orthorhombic AuPd₂Mg₃Gd₂La [Amm2]; r2SCAN; resistivity–mean free path product along the worst axis 30.3 ×10⁻¹⁶ Ω m²
hexagonal In₃AuNi₂Mg₃ [P-62m]; r2SCAN; resistivity–mean free path product along the worst axis 18.1 ×10⁻¹⁶ Ω m²
rhombohedral ScMg₃Rb₂F₁₂ [R-3m]; r2SCAN; resistivity–mean free path product along the worst axis 862 ×10⁻¹⁶ Ω m²; spin polarisation of the current -100 %
trigonal GaPbTeO₆ [P-31c]; r2SCAN; resistivity–mean free path product along the worst axis 33.6 ×10⁻¹⁶ Ω m²
orthorhombic Co₆MgAs₃P [Amm2]; r2SCAN; resistivity–mean free path product along the worst axis 302 ×10⁻¹⁶ Ω m²
orthorhombic Ir₂RhCr₃ [Imma]; r2SCAN; resistivity–mean free path product along the worst axis 9.34 ×10⁻¹⁶ Ω m²
Ag3OF [C2/m]; r2SCAN; resistivity–mean free path product along the worst axis 378 ×10⁻¹⁶ Ω m²
tetragonal SnAu₄Ba₂Sb₃ [P-4m2]; r2SCAN+rVV10; resistivity–mean free path product along the worst axis 51.9 ×10⁻¹⁶ Ω m²
tetragonal AgPt₅Fe₄ [P4/mmm]; r2SCAN; resistivity–mean free path product along the worst axis 17.3 ×10⁻¹⁶ Ω m²; spin polarisation of the current 41 %
orthorhombic AlZn₂PtY [Imm2]; r2SCAN; resistivity–mean free path product along the worst axis 12.8 ×10⁻¹⁶ Ω m²
hexagonal Mg₃Ag₅F₁₂ [P-62m]; r2SCAN; resistivity–mean free path product along the worst axis 223 ×10⁻¹⁶ Ω m²; spin polarisation of the current -93 %
tetragonal In₂Mg₄N [I4₁/amd]; r2SCAN; resistivity–mean free path product along the worst axis 139 ×10⁻¹⁶ Ω m²